Computed values

r2SCAN with HSE06 band edges gives P on Si's site in Fe3Al2Si3 (P-1) (site 2i at 0.18 0.98 0.89) a transition level ε(+1/0) measured from the VBM of 0.48 eV and a transition level ε(+1/0) measured down from the CBM of 0.52 eV.
HSE06 gives Mg on Pr's site in Pr2(HPO3)3·H2O (P21/c) (site 4e at 0.32 0.08 0.27) (remark: further charges may be stable; 4f levels left out) a transition level ε(0/−1) measured from the VBM of 0.91 eV and a transition level ε(0/−1) measured down from the CBM of 6.51 eV.